With r²SCAN+rVV10, we obtain for monoclinic PdV₂Te₆ in #12 a mean atomic volume of 25.4 Å³/atom. With r²SCAN+rVV10, we obtain for trigonal TlCaAsCl₆ in #149 a mean atomic volume of 29.8 Å³/atom. Calculations on orthorhombic TaW₃Mo₄ in #71 with r²SCAN yield a mean atomic volume of 16.0 Å³/atom. With r²SCAN, we obtain for LaVNiP2 in I-4m2 a mean atomic volume of 17.4 Å³/atom.